## C13H16S5 (P21)
r2SCAN+rVV10 results
ΔE(VB1–VB2): 0.00 eV